First-principles data

compound, symmetry, case, functional, result
AuPSr2, "Fm-3m, #225", -, PET-OMAD-S (machine-learned potential), softest optical mode frequency at q = 0 (negative if unstable) 75.11 cm-1; isotropically averaged linear thermal expansion coefficient (TEC) at 300 K 18.07 ppm/K; Grüneisen coefficient at a temperature of 300 K 1.685; CP(T = 300 K) 99.76 J/(mol K); entropy at 298.15 K 178.12 J/(mol K)
AlB2Fe2 MAB phase, -, +3.6% [100]/[001] shear strain, PBEsol+DMFT, coefficient of the T-linear term in the electronic heat capacity 25.775 mJ/(mol K²)